Simulation summary

When C11H14BrKN4O2Pt (C2/m) is calculated with r²SCAN+rVV10, the field gradient Vzz (K) is 1.24 ×10²¹ V/m², the field gradient's asymmetry (K) is 0.13, the quadrupole coupling size (K) is 1.81 MHz, the highest NQR line (K) is 0.905 MHz, the field gradient Vzz (O) is 15.6 ×10²¹ V/m² and the field gradient's asymmetry (O) is 0.60.

When Cs2B12Cl12 (Fm-3) is calculated with r²SCAN+rVV10, the field gradient Vzz (Cs) is 0.00 ×10²¹ V/m², the field gradient Vzz (B) is 0.77 ×10²¹ V/m², the field gradient's asymmetry (B) is 0.06, the quadrupole coupling size (B) is 0.752 MHz, the highest NQR line (B) is 0.376 MHz and the field gradient Vzz (Cl) is 23.5 ×10²¹ V/m².

We ran DFT-r2SCAN on Tl2AgF6 (P42/mnm) and found that its field gradient Vzz (Tl) is 10.1 ×10²¹ V/m², its field gradient's asymmetry (Tl) is 0.00, its field gradient Vzz (Ag) is 2.45 ×10²¹ V/m² and its field gradient's asymmetry (Ag) is 0.29.

We ran r²SCAN+rVV10 on Eu4Bi3 (I-43d) and found that its field gradient Vzz (Eu) is -3.41 ×10²¹ V/m², its field gradient's asymmetry (Eu) is 0.12, its quadrupole coupling size (Eu) is 74.6 MHz, its highest NQR line (Eu) is 22.3 MHz, its field gradient Vzz (Bi) is 14.1 ×10²¹ V/m² and its field gradient's asymmetry (Bi) is 0.19.